Computed values

NbTaLu2O8 (space group C2) / DFT (PBEsol) / unit cell volume: 281.7 Å³ / number of formula units Z: 2
Cu4TiMg (space group F-43m) / hybrid DFT (HSE06) / unit cell volume: 334.1 Å³ / number of formula units Z: 4
TlMo3Se3 (space group P63/m) / DFT (r2SCAN) / unit cell volume (14 atoms): 324.9 Å³
ZnNiLa2 (space group Amm2) / DFT (PBEsol) / unit cell volume: 192.6 Å³ / number of formula units Z: 2
HgPbBr2I2 (space group C2/m) / DFT-LDA / unit cell volume (12 atoms): 401.4 Å³ / volume per atom: 33.45 Å³
Ga6InAlP2As6 (space group Cm) / PET-OMat-S (machine-learned potential) / unit cell volume: 759.2 Å³ / number of formula units Z: 2 / volume per atom: 23.73 Å³
Ta2HfNiO8 (space group P2) / MACE-MPA-0 (machine-learned potential) / unit cell volume (Z = 1): 141.7 Å³ / volume per atom: 11.81 Å³
AlGaSc2N4 (space group P4/mmm) / DFT (PBEsol) / unit cell volume: 81.64 Å³ / number of formula units Z: 1